Computed values

At the PBEsol+D3 level, ordered CuAlSe0.5S0.5Te in C2 (remark: doubtful: it includes the strain energy of another functional's geometry) shows an energy of formation of -0.46 eV per atom. According to r2SCAN+rVV10, a random alloy of As2S1.5Se1.5 in P21/c has an energy of formation of -0.15 eV per atom. According to DFT-r2SCAN, Ti4CrSi3 in I4/mcm has an energy of formation of -0.72 eV per atom. According to DFT (LDA), SrSbO3 in C2/m has an energy of formation of -2.36 eV per atom. At the PET-OMat-S (machine-learned potential) level, Sn2Pb2HgTe5 in Cm shows an energy of formation of -0.28 eV per atom. At the DFT-r2SCAN level, NaBa2CuH6 in Fm-3m shows an energy of formation of -0.42 eV per atom. At the DFT-r2SCAN level, BaTl3 in Cmcm shows an energy of formation of -0.39 eV per atom. According to DFT-r2SCAN, CaLa8Ru4 in C2/m has an energy of formation of -0.23 eV per atom. At the r2SCAN+rVV10 level, Ga2GeTe in I-42d shows an energy of formation of -0.23 eV per atom. At the DFT-r2SCAN level, CuBiTiS4 in Imma shows an energy of formation of -0.85 eV per atom. According to DFT-r2SCAN, ScIr2Ga2 in I4/mmm has an energy of formation of -0.63 eV per atom. According to r2SCAN+rVV10, Ag3HfS4 in P-43m has an energy of formation of -0.54 eV per atom. According to r2SCAN+rVV10, ZrSe4 in P2_1 has an energy of formation of -0.98 eV per atom. At the r2SCAN+rVV10 level, Zr2CO6 in P-1 shows an energy of formation of -2.95 eV per atom. At the DFT (LDA) level, Y4SnC2Bi in P-6m2 (remark: doubtful: it includes the strain energy of another functional's geometry) shows an energy of formation of -0.61 eV per atom. According to DFT (LDA), Pb3Hg2S4Te in R3m (remark: doubtful: it includes the strain energy of another functional's geometry) has an energy of formation of -0.36 eV per atom.